Within MN15-L, WLi2NaO4 in #121 is found to have an electronic density of states near the Fermi level (within about 0.2 eV) of 0.482 states/eV per atom.

Within r2SCAN, Sn3Pb7 in #12 (-2% biaxial strain in the (001) plane) is found to have an electronic density of states near the Fermi level (within about 0.2 eV) of 0.493 states/eV per atom and a mean in-plane stress (negative in compression) of -1.071 GPa.

Within BEEF-vdW, the (010) surface plane of MoTa3 in #11 (4.6 Å film) is found to have an electronic density of states near the Fermi level (within about 0.2 eV) of 1.313 states/eV per atom.

Within HSE06, LaBaO in #129 is found to have an electronic density of states near the Fermi level (within about 0.2 eV) of 0.842 states/eV per atom, an isotropic shear modulus μ (Hill approximation) of 10.45 GPa, a Young's modulus E in the Hill approximation of 27.02 GPa, an elastic modulus C11 of 56.40 GPa, an elastic modulus C12 of 0.78 GPa and an elastic modulus C13 of 11.93 GPa.

Within r2SCAN+SOC, the (10-10) surface plane of Ga4Pt2RhBa in #166 (3.7 Å film) (remark: doubtful) is found to have an electronic density of states near the Fermi level (within about 0.2 eV) of 0.595 states/eV per atom.

GaMoY in #129 was studied in LDA, where its electronic density of states near the Fermi level (within about 0.2 eV) equals 1.089 states/eV per atom and its largest atomic spin magnetic moment equals 0.000 μB.

BaMg2LaFe in P4/mmm was studied in HSE06, where its electronic density of states near the Fermi level (within about 0.2 eV) equals 0.478 states/eV per atom.

AgCo2Ru2 in #107 (on the lattice of Ru2Co2Cu) was studied in r2SCAN, where its electronic density of states near the Fermi level (within about 0.2 eV) equals 0.914 states/eV per atom, its electron spin polarization in an energy window around E_F equals -20.49 % and its largest atomic spin magnetic moment equals 1.762 μB.

Within SCAN+rVV10, HfPbSe3Te in P3m1 (+2.4% biaxial strain in the (0001) plane, other dimensions held) is found to have an electronic density of states near the Fermi level (within about 0.2 eV) of 0.184 states/eV per atom.

Within HSE06, the (001) surface of ZnInGa in C2/m (17.9 Å film) is found to have an electronic density of states near the Fermi level (within about 0.2 eV) of 0.342 states/eV per atom.

NbAu3 in Pmmn was studied in PBEsol, where its electronic density of states near the Fermi level (within about 0.2 eV) equals 0.363 states/eV per atom, its isotropic shear modulus μ (Hill approximation) equals 66.65 GPa, its Young's modulus E in the Hill approximation equals 179.6 GPa, its Poisson's ratio from the Hill-averaged bulk and shear moduli equals 0.347, its aggregate compressional wave velocity V_P equals 4.128 km/s and its transverse acoustic velocity v_T in polycrystalline form equals 1.996 km/s.

Within PBEsol, Ni3Rh5Ir in #157 (remark: doubtful: two programs disagree under PBEsol) is found to have an electronic density of states near the Fermi level (within about 0.2 eV) of 1.536 states/eV per atom.